Simulation summary

orthorhombic Cu₄Ge₃SiO₁₂ (Pmm2)
functional: r2SCAN+rVV10
energy above the convex hull: 64 meV/atom
cohesive energy per atom: 4.96 eV per atom
density: 4.96 g cm⁻³

P42/mnm IrO2(110) on Fm-3m NaCl(100)
functional: r2SCAN+rVV10 with HSE06 band edges
remark: this method failed a lab check: a barrier's change between two metals on one substrate
barrier height ΦBn: 2.80 eV
barrier height ΦBp: 3.89 eV